Formula	Space group	Method	Result
AcC6	P6/mmm	DFT (PBEsol)	unit cell volume 81.69 Å³; number of atoms in the cell 7
NiFe	R-3m, no. 166	DFT (PBE)	unit cell volume (hexagonal axes, Z = 3) 68.06 Å³